Simulation summary

Compound	Symmetry	Method	Vibrational contribution to the free energy at 50 K [meV/atom]	Vibrational contribution to the free energy at 100 K [meV/atom]	Vibrational contribution to the free energy at 200 K [meV/atom]	Vibrational contribution to the free energy at 298 K [meV/atom]	Vibrational contribution to the free energy at 600 K [meV/atom]	Vibrational contribution to the free energy at 1000 K [meV/atom]
cubic YB₁₂	Fm3̄m, #225	r²SCAN	116	116	113	107	61	-47